NiPd2O4 in Cmmm
functional: GAM
cell volume per atom: 12.5 Å3/atom

AlB2N3 in Imm2
functional: r2SCAN
cell volume per atom: 7.3 Å3/atom

DyThNi4 in F-43m
functional: r2SCAN
cell volume per atom: 15.4 Å3/atom

Ca3AuGa3Sn2 in P-62m
functional: r2SCAN
cell volume per atom: 23.2 Å3/atom

wurtz-stannite Ag2CdGeS4
functional: r2SCANh
cell volume per atom: 23.0 Å3/atom

Mo2PtAg in Pmm2
functional: SevenNet-0 (machine-learned potential)
cell volume per atom: 15.8 Å3/atom

FeRh2In in P4/mmm, -1.5% uniaxial strain along [100]
functional: MACE-MPA-0 (machine-learned potential)
cell volume per atom: 15.3 Å3/atom

C4H6O2Se2 in P-1
functional: rVV10
cell volume per atom: 11.4 Å3/atom